Ti6CSe2 (C2/m) by PBEsol+DMFT → γ 17.883 mJ/(mol K²)
MgHfNbC (P2/m), 1 + 1 superlattice by PBEsol+DMFT → γ 6.932 mJ/(mol K²)
AgCo4Ti3 (P3m1, No. 156) by PBEsol+DMFT → γ 79.776 mJ/(mol K²)
La2NiGa3 (Pmm2) by PBEsol+DMFT → γ 11.604 mJ/(mol K²)
Mo2As3 (C2/m, No. 12), under uniaxial strain of -1% in the [001] direction by PBEsol+DMFT → γ 5.705 mJ/(mol K²)
TaNbZn (P4/nmm) by PBEsol+DMFT → γ 6.534 mJ/(mol K²)
AlPtCo5Nb (Amm2, No. 38) by PBEsol+DMFT → γ 36.344 mJ/(mol K²)
Heusler AlCo2Nb (110) surface, 8.3 Å thin film by PBEsol+DMFT → γ 13.332 mJ/(mol K²)
Al5IrCo4 (P4/mmm, No. 123) by PBEsol+DMFT → γ 13.50 mJ/(mol K²)
Ni5Cd (Cmmm, No. 65) by PBEsol+DMFT → γ 82.56 mJ/(mol K²)
Al3Co2 (P-3m1, No. 164) by PBEsol+DMFT → γ 13.675 mJ/(mol K²)
Co2La (11-20) surface (P6/mmm, No. 191), 5.8 Å thin film by PBEsol+DMFT → γ 61.71 mJ/(mol K²)
TiZrAs (I4/mmm, No. 139) by PBEsol+DMFT → γ 4.404 mJ/(mol K²)
NbS2 (R-3m) by PBEsol+DMFT → γ 5.148 mJ/(mol K²) [observed: NbS2 (phase not stated): Sommerfeld coefficient 10.71 mJ/(mol K²)]
ZnNi2Ca2 (100) surface (Immm, No. 71), 4.1 Å thin film by PBEsol+DMFT → γ 5.235 mJ/(mol K²)
Mo2PtSe2Te4 (P-6m2, No. 187) by PBEsol+DMFT → γ 8.784 mJ/(mol K²)
VZrB4 (P6/mmm, No. 191) by PBEsol+DMFT → γ 5.136 mJ/(mol K²)
NbVO4 (100) surface (Cmm2, No. 35), 6.6 Å thin film by PBEsol+DMFT → γ 42.678 mJ/(mol K²)
GaRhCoMo (P4/mmm, No. 123), SL with (m, n) = (2, 2) by PBEsol+DMFT → γ 17.436 mJ/(mol K²)
Cr2YSi2 (I4/mmm, No. 139), under biaxial strain of +1% in the (001) plane by PBEsol+DMFT → γ 58.15 mJ/(mol K²)
RuMgO4 (Pnc2, No. 30), (001) biaxial strain, ε∥ = +1.6%, ε⊥ = 0 by PBEsol+DMFT → γ 11.172 mJ/(mol K²)
Co3Fe (P-3m1, No. 164) by PBEsol+DMFT → γ 42.08 mJ/(mol K²)
Ru5Cr (Cmmm, No. 65) by PBEsol+DMFT → γ 22.416 mJ/(mol K²)
Pt (platinum), (111) surface slab, ca. 9 Å thick, outermost platinum exchanged for palladium by PBEsol+DMFT → γ 5.685 mJ/(mol K²)